Compound, Space group, Case, Theory, ΔE_ads of CO at the RPA level [eV]
AlN₈Ti₇ (100) surface, Fm3̄m, -, "RPA, on RPBE's structures", -0.51
Al₄GePd₈Zn₃ (100) surface, Pm3̄m, sites: 1, "RPA, on RPBE's structures", -0.78
Rh6Pt3Sn, R-3m, "(0001) surface, sites: 2", "RPA, on RPBE's structures", -0.83